At the TM level, PNO (space group P3_2) shows a cell volume V of 98.49 Å³, a number of atoms in the cell of 9 and a volume per atom of 10.94 Å³. At the GFN1-xTB (tight binding) level, InAlGa2As3Sb (space group Pmm2) shows a cell volume of 197.0 Å³, a number of formula units Z of 1 and a volume per atom of 24.62 Å³. According to r²SCAN, Mo3TaZr2 (space group R-3m) has a volume of the unit cell (hexagonal axes) of 337.1 Å³ and a number of atoms in the cell of 18. At the PBE+U level, LiCuVF6 (space group P321) shows a cell volume of 302.4 Å³ and a number of formula units Z of 3.